Calculated properties

1. Hf3O8Zr in P1, triclinic, F incorporated on the O sublattice, 1a site at (0.34, 0.64, 0.6): r2SCAN with HSE06 band edges number of unpaired electrons (q = +1) 0.00, number of unpaired electrons (q = 0) 1, number of unpaired electrons (q = -1) 0.00
2. As2OSr4 in I4/mmm, tetragonal, As vacancy defect: r2SCAN+rVV10 with HSE06 band edges (remark: further charges may be stable) number of unpaired electrons (q = +3) 0.00, number of unpaired electrons (q = +2) 1, number of unpaired electrons (q = +1) 0.00
3. Ba2N3V in Cmce, orthorhombic, interstitial Ba: r2SCAN with HSE06 band edges (remark: further charges may be stable) number of unpaired electrons (q = +2) 0.00, number of unpaired electrons (q = +1) 1
4. andalusite (Al2O5Si), Al vacancy defect, 4e site (0, 0, 0.24): r2SCAN with HSE06 band edges number of unpaired electrons (q = -2) 1, number of unpaired electrons (q = -3) 0.00
5. As4Sr3 in Fdd2, orthorhombic, Te incorporated on the As sublattice, crystallographic site 16b, atomic coordinates (0.09, 0.33, 0.48): r2SCAN+rVV10 with HSE06 band edges number of unpaired electrons (q = +1) 0.00, number of unpaired electrons (q = 0) 1, number of unpaired electrons (q = -1) 0.00
6. Cu2Te3Zr in C2/m, monoclinic, Zr-on-Cu antisite, Wyckoff position 4i (0.05, 0, 0.15): r2SCAN+rVV10 with HSE06 band edges (remark: further charges may be stable) number of unpaired electrons (q = +1) 2
7. Al2Ca5Sb6 in Pbam, orthorhombic, Te incorporated on the Sb sublattice, Wyckoff position 4h (0.16, 0.09, 0.5): r2SCAN+rVV10 with HSE06 band edges (remark: further charges may be stable) number of unpaired electrons (q = +1) 0.00, number of unpaired electrons (q = 0) 1
8. AgCd2GaS4 in I-42m, Ni on Ga's site: r2SCAN with HSE06 band edges (remark: further charges may be stable) number of unpaired electrons (q = 0) 3, number of unpaired electrons (q = -1) 2
9. lithium niobate-type MgO3Ti, interstitial O: r2SCAN with HSE06 band edges (remark: further charges may be stable) number of unpaired electrons (q = +3) 1, number of unpaired electrons (q = +1) 1, number of unpaired electrons (q = 0) 0.00, number of unpaired electrons (q = -2) 0.00
10. O4SnTi in Cm, monoclinic, Ti vacancy defect, 2a site at (0, 0, 0): r2SCAN with HSE06 band edges number of unpaired electrons (q = +1) 1, number of unpaired electrons (q = 0) 2, number of unpaired electrons (q = -1) 1, number of unpaired electrons (q = -2) 0.00, number of unpaired electrons (q = -3) 1
11. ullmannite-type BiIrSe, Sb incorporated on the Se sublattice: r2SCAN with HSE06 band edges number of unpaired electrons (q = 0) 1, number of unpaired electrons (q = -1) 0.00
12. CuSe3ThTl in Cmcm, orthorhombic, Nb incorporated on the Th sublattice: r2SCAN+rVV10 with HSE06 band edges number of unpaired electrons (q = +1) 0.00, number of unpaired electrons (q = 0) 1, number of unpaired electrons (q = -1) 2, number of unpaired electrons (q = -2) 3
13. C17H17ClN2O3 in P-1, triclinic, F incorporated on the O sublattice, Wyckoff position 2i (0.21, 0.91, 0.35): r2SCAN+rVV10 with HSE06 band edges number of unpaired electrons (q = +1) 0.00, number of unpaired electrons (q = 0) 1, number of unpaired electrons (q = -1) 0.00
14. AsIrSb in P21/c, monoclinic, Sb vacancy defect: r2SCAN with HSE06 band edges (remark: further charges may be stable) number of unpaired electrons (q = 0) 1, number of unpaired electrons (q = -2) 1
15. Ba2OSe in Pmn21, orthorhombic, N incorporated on the Se sublattice: r2SCAN+rVV10 with HSE06 band edges number of unpaired electrons (q = +1) 2, number of unpaired electrons (q = 0) 1, number of unpaired electrons (q = -1) 0.00
16. B-Nb2O5 in C2/c, Ti on Nb's site: r2SCAN with HSE06 band edges number of unpaired electrons (q = +3) 0.00, number of unpaired electrons (q = +2) 1, number of unpaired electrons (q = -1) 0.00